Computed values

Cd3Mg2ZnSe5Te in #8 by r²SCAN → unit cell volume 671.8 Å³, number of atoms in the cell 24